First-principles data

r²SCAN+U predicts that RhGaCoO₄ (P4₁22, no. 91) has an occupation n_3d per Co atom of 7.2, an occupied Co 3d band centre relative to the VBM of -3.41 eV, an occupation n_4s per Ga atom of 0.5, an occupied Ga 4s band centre relative to the VBM of -6.76 eV, an occupation n_4p per Ga atom of 0.7 and an occupied Ga 4p band centre relative to the VBM of -5.53 eV.
r²SCAN+rVV10 gives MgHgTe2 (P-4m2) a calculated band-gap energy of 1.0 eV.
r2SCAN gives BeZn5SSe5 (Pm) a lattice parameter a of 6.778 angstrom, a cell length b of 3.917 angstrom, a cell parameter along the c axis of 9.603 angstrom, a mass per unit volume of 4.968 g/cc, an average nearest-neighbour interatomic distance of 2.347 angstrom and a β angle of the conventional unit cell of 90.22 degrees.
HSE06 gives a W_Si center in melt-quenched amorphous O-Si-N (36.4 at.% Si and 18.2 at.% N, balance O) (mean across sites) (remark: this method failed its lab check in oxides; a learned potential made the glass; HSE06 spreads holes too much in silica) a transition level ε(+/2+) measured from the VBM of 0.52 eV, a transition level ε(+/2+) measured down from the CBM of 4.94 eV, a transition level ε(0/+) measured from the VBM of 2.29 eV, a transition level ε(0/+) measured down from the CBM of 3.16 eV, a transition level ε(-/0) measured from the VBM of 3.68 eV and a transition level ε(-/0) measured down from the CBM of 1.77 eV.
r²SCAN+rVV10 gives Sn₄Ti₆Ho (R3̄m, no. 166) (remark: 4f moments left out) a total magnetic moment per atom of 0.6 Bohr magnetons per atom.
r2SCAN predicts that AuTi₃O (Pm3̄m, no. 221) has a reflectance at 450 nm of 50 %, a reflectance at 550 nm of 58 %, a reflectance at 633 nm of 53 % and a reflectance at 650 nm of 54 %.
r2SCAN gives GaBiO₃ (R3c, no. 161) an E_hull of 51 meV per atom, a cohesive energy of 4.38 eV atom⁻¹, a mass per unit volume of 8.95 g/cc and an E_form (SOC) of -1.556 eV atom⁻¹.
r²SCAN+rVV10 gives Tl₃RbCs₂I₆ (C2/m, no. 12) a magnitude of e²qQ/h at the Rb site of 4.40 MHz and a highest Rb NQR frequency of 2.22 MHz.
r²SCAN+rVV10 gives SmLa₂K₃Te₆ (C2/m, no. 12) an E(VB) − E(VB−1) of 0.00 eV.
r2SCAN gives Ti2WIn (P4/mmm) a resistivity–mean free path product along the worst axis of 15.1 ×10⁻¹⁶ Ω m².
r2SCAN gives ReSr₂NaO₆ (P2₁/c, no. 14) an average QTAIM charge of Na of 0.87 e, an average QTAIM charge of Sr of 1.65 e, an average QTAIM charge of Re of 3.11 e and an average QTAIM charge of O of -1.21 e.
HSE06 gives a Hᵢ center in Ruddlesden-Popper barium orthostannate (I4/mmm, no. 139) a transition level ε(-/+) measured from the VBM of 3.49 eV and a transition level ε(-/+) measured down from the CBM of 0.88 eV.
r²SCAN+U predicts that Ni₃O₈ (R3̄, no. 148) has a normalized volume derivative of the magnetic moment, (V/M)(dM/dV) of 0.82 and an inverse volume compressibility of 124 GPa.
r2SCAN predicts that Cu₂Te₂O₅Cl₂ (P4̄, no. 81) has a first-neighbor distance r(Te–O) of 1.88 angstrom, a first-neighbor distance r(Cu–O) of 1.94 angstrom and a first-neighbor distance r(Cu–Cl) of 2.22 angstrom.
LDA gives ReW₂TaSe₈ (Pmm2, no. 25) a total magnetic moment per atom of 0.0 Bohr magnetons per atom.
r²SCAN with spin–orbit coupling predicts that Ti3RuPd2 (P4/mmm) has a mL(Pd) with spins along the c direction of 0.002 μ_B and an orbital moment of Pd for a-axis magnetisation of -0.003 μ_B.
r²SCAN with HSE06 band edges predicts that a Cu_Nb center in sulvanite copper niobium sulfide has a number of unpaired electrons in the +1 charge state of 1, a number of unpaired electrons in the 0 charge state of 2, a number of unpaired electrons in the -1 charge state of 3 and a number of unpaired electrons in the -2 charge state of 2.
r²SCAN+U predicts that Fe₂SrBaO₆ (P4/mmm, no. 123) has a L* value of 58, a CIE 1976 a* coordinate of 2, a colour coordinate b* of -12 and a chroma (C*ab) of 13.
rSCAN gives Sn2Pb3Se2Te3 (R3m) (-2.4% uniaxial strain along [1-100], other dimensions held) a calculated lowest direct bandgap of 0.431 eV.
r²SCAN with HSE06 band edges gives Ti₅Si₃ on top of Si (110), with interfacial In (remark: this method failed its lab check) a φBn of 0.31 eV and a φBp of 0.81 eV.
PBEsol predicts that a (100) film of EuZnSbF (about 8 Å thick, with P for the outermost Sb) has an average nearest-neighbour interatomic distance of 2.404 angstrom, a thickness between the outermost atoms of 5.941 angstrom and a nearest-neighbor distance between a substituted site and the rest of the film of 2.388 angstrom.
HSE06 predicts that Tl3Mn2SnF9 (P-3m1) has a calculated Eg (direct) of 3.34 eV and a calculated band gap with SOC of 2.99 eV.
PBEsol+SOC gives SnZr₃H (Pm3̄m, no. 221) (lattice parameters set to Ti₃SnH values) a calculated band-gap energy of 0.0 eV.
r²SCAN+U+rVV10 gives CrTlBrCl₂ (P4/mmm, no. 123) a Vzz at the Cl nucleus of 12.5 ×10²¹ V/m², a Cl quadrupolar asymmetry parameter ηQ of 0.08, a magnitude of e²qQ/h at the Cl site of 24.7 MHz and a highest Cl NQR frequency of 12.4 MHz.